Computed values

Q: What does PBEsol give for monoclinic Fe2PdMn2Co4 [C2/m, no. 12] (remark: doubtful)?
A: The density of states within about 0.4 eV of the Fermi level is 1.297 states/eV per atom, the spin polarisation near the Fermi level is -22.12 %, the largest spin moment on one atom is 2.184 μB and the energy of mixing from Fe2PdMn6 and Fe2PdCo6 in the C2/m structure is 7.305 meV/atom.

Task: estimate the HSEsol result for orthorhombic SmNi2P2 [Fmmm, no. 69].
Answer: density of states within about 0.4 eV of the Fermi level 0.307 states/eV per atom and largest spin moment on one atom 5.141 μB

Q: What does r2SCAN+SOC give for monoclinic Ca4LaY3Zn4 [Cm, no. 8]?
A: The density of states within about 0.4 eV of the Fermi level is 0.877 states/eV per atom and the energy of mixing from CaLaZn and CaYZn in the I4mm structure is 8.568 meV/atom.

Task: estimate the HSE06+D3(BJ) result for VNb2WSe8 [Pmm2] (remark: doubtful: the cells may be in different spin or electronic states, so their differences needn't come from the stated change).
Answer: density of states within about 0.4 eV of the Fermi level 0.139 states/eV per atom

Task: estimate the HSE06 result for tetragonal SrAuP [I-4m2, no. 119].
Answer: density of states within about 0.4 eV of the Fermi level 0.113 states/eV per atom

Task: estimate the PBEsol result for orthorhombic AuCu5 [Pmmn, no. 59] (uniaxial strain ε = +1.5% along [001]).
Answer: density of states within about 0.4 eV of the Fermi level 0.299 states/eV per atom, energy relative to the unstrained cell 1.193 meV/atom and uniaxial stress, positive in tension 2.135 GPa

Q: What does r2SCAN give for Pb_Mo in rhombohedral TiMoC2 [R-3m, no. 166] (1-in-7 replacement)?
A: The density of states within about 0.4 eV of the Fermi level is 0.320 states/eV per atom.

Q: What does rVV10 give for tetragonal Mg6YTi [P4/mmm, no. 123] (remark: doubtful: the run may have ended in a false, metastable or unconverged electronic or spin state)?
A: The density of states within about 0.4 eV of the Fermi level is 0.968 states/eV per atom and the largest spin moment on one atom is 0.001 μB.

Task: estimate the HSEsol result for Sb substituting for Si in WTi2C2Si [P63/mmc] (1 in 8).
Answer: density of states within about 0.4 eV of the Fermi level 0.344 states/eV per atom

Task: estimate the PBEsol result for TaTi3O8 [R-3].
Answer: density of states within about 0.4 eV of the Fermi level 0.625 states/eV per atom, spin polarisation near the Fermi level 25.65 %, shear modulus (Hill average) 86.58 GPa, Young's modulus (Hill average) 233.4 GPa, elastic constant C11 390.9 GPa and elastic constant C12 198.1 GPa

Task: estimate the EV93 result for tetragonal MoMnAs [P4/nmm, no. 129] (uniaxial strain ε = -1.5% along [100]).
Answer: density of states within about 0.4 eV of the Fermi level 0.656 states/eV per atom and largest spin moment on one atom 3.207 μB

Task: estimate the rVV10 result for triclinic C10H12Cl2AgN4O2 [P-1, no. 2] (pressurized to 1.5 GPa) (remark: doubtful: the average over energy may be far from the value at the Fermi level itself, and can even change the other way).
Answer: density of states within about 0.4 eV of the Fermi level 0.089 states/eV per atom